At the HSE06 level, orthorhombic Ga₂AuLa (Cmcm) shows a volume of the conventional unit cell of 335.7 Å³ and a number of formula units Z of 4.